DFT results

We ran r²SCAN on Ba2LaNbO6 (No. 12) and found that its smallest first-neighbour distance of niobium is 2.005 angstrom and its maximum first-shell bond length around niobium is 2.005 angstrom.